{"formula": "Zr3Nb2Sn3", "sg": "P63/mcm", "xc": "DFT-r2SCAN", "mean Zr Bader volume [Å^3]": 18.6, "mean Nb Bader volume [Å^3]": 17.6, "mean Sn Bader volume [Å^3]": 26.7}
{"formula": "YAg5Zn7", "sg": "Imm2", "xc": "DFT-r2SCAN", "mean Y Bader volume [Å^3]": 16.9, "mean Ag Bader volume [Å^3]": 18.9, "mean Zn Bader volume [Å^3]": 15.8}
{"formula": "Pd7P2Te", "sg": "I4/mmm", "xc": "DFT-r2SCAN", "mean Pd Bader volume [Å^3]": 16.2, "mean P Bader volume [Å^3]": 12.8, "mean Te Bader volume [Å^3]": 20.4}
{"formula": "In2Te2Se", "sg": "Cc", "xc": "r2SCAN+rVV10", "mean In Bader volume [Å^3]": 23.5, "mean Te Bader volume [Å^3]": 42.3, "mean Se Bader volume [Å^3]": 38.3}
{"formula": "KNa5Be8O11", "sg": "P-1", "xc": "DFT-r2SCAN", "mean K Bader volume [Å^3]": 18.2, "mean Na Bader volume [Å^3]": 8.6, "mean Be Bader volume [Å^3]": 1.5, "mean O Bader volume [Å^3]": 17.3}
{"formula": "Sc2S3", "sg": "P-1", "xc": "DFT-r2SCAN", "mean Sc Bader volume [Å^3]": 10.1, "mean S Bader volume [Å^3]": 29.1}
{"formula": "ScTi3", "sg": "Pmmn", "xc": "DFT-r2SCAN", "mean Sc Bader volume [Å^3]": 12.9, "mean Ti Bader volume [Å^3]": 21.0}
{"formula": "Sr2RhGa", "sg": "R3m", "xc": "r2SCAN+rVV10", "mean Sr Bader volume [Å^3]": 36.3, "mean Rh Bader volume [Å^3]": 33.5, "mean Ga Bader volume [Å^3]": 23.5}
{"formula": "V4Rh5Sb5", "sg": "I-4", "xc": "DFT-r2SCAN", "mean V Bader volume [Å^3]": 11.3, "mean Rh Bader volume [Å^3]": 20.9, "mean Sb Bader volume [Å^3]": 23.9}
{"formula": "C17H10ClF4N3", "sg": "P-1", "xc": "r2SCAN+rVV10", "mean C Bader volume [Å^3]": 8.4, "mean H Bader volume [Å^3]": 6.4, "mean N Bader volume [Å^3]": 16.5, "mean Cl Bader volume [Å^3]": 29.8, "mean F Bader volume [Å^3]": 15.7}
{"formula": "Pb2YInS5", "sg": "Cmc21", "xc": "r2SCAN+rVV10", "mean Pb Bader volume [Å^3]": 24.4, "mean Y Bader volume [Å^3]": 14.4, "mean In Bader volume [Å^3]": 17.2, "mean S Bader volume [Å^3]": 27.9}
{"formula": "TaTe3", "sg": "P21/m", "xc": "r2SCAN+rVV10", "mean Ta Bader volume [Å^3]": 15.6, "mean Te Bader volume [Å^3]": 32.5}